Computed values

rhombohedral Cr$_{2}$Se$_{3}$
functional: DFT (r2SCAN)
magnetic moment: 6.00 μB per formula unit

CrAu3 in Pm-3m
functional: DFT (LDA)
magnetic moment: 4.42 μB per formula unit

Mn2NbSn in P42/mmc
functional: DFT (r2SCAN)
magnetic moment: 0.00 μB per formula unit

Fe$_{3}$Cr$_{2}$Sn(PO$_{4}$)$_{6}$ in #1
functional: r2SCAN+U
magnetic moment: 5.72 μB per formula unit

C11b Ti$_{2}$Pd
functional: r2SCAN+rVV10
magnetic moment: 0.00 μB per formula unit

orthorhombic Co$_{2}$Si
functional: DFT-PBEsol
magnetic moment: 0.43 μB per formula unit

ScTiRuCo in #99
functional: DFT (r2SCAN)
magnetic moment: 0.38 μB per formula unit

BaV(PO$_{4}$)$_{2}$ in #12
functional: r2SCAN+U
magnetic moment: 0.00 μB per formula unit

MgCrRh$_{4}$Ga$_{2}$ in #123
functional: DFT (r2SCAN)
magnetic moment: 0.00 μB per formula unit

BaCo2Sb2 in I4/mmm
functional: HISS
remark: doubtful: it relaxed to a cell whose proportions differ from the given one's by over 8%
magnetic moment: 3.87 μB per formula unit

NaCaAs in P-62m
functional: r2SCAN+rVV10
magnetic moment: 0.00 μB per formula unit

NbNi$_{12}$Sn$_{3}$ in #123
functional: DFT (r2SCAN)
magnetic moment: 0.00 μB per formula unit